r2SCAN meta-GGA predicts that sodium selenate in No. 70 has a vibrational Helmholtz energy A_vib at 50 K of 64 meV atom⁻¹, a vibrational Helmholtz energy A_vib at 100 K of 62 meV atom⁻¹, a vibrational Helmholtz energy A_vib at 200 K of 50 meV atom⁻¹, a vibrational Helmholtz energy A_vib at 298 K of 29 meV atom⁻¹, a vibrational Helmholtz energy A_vib at 600 K of -70 meV atom⁻¹ and a vibrational Helmholtz energy A_vib at 1000 K of -256 meV atom⁻¹.
r2SCAN+rVV10 gives Cs2K5Au3 in No. 36 a bulk modulus K of 9 GPa.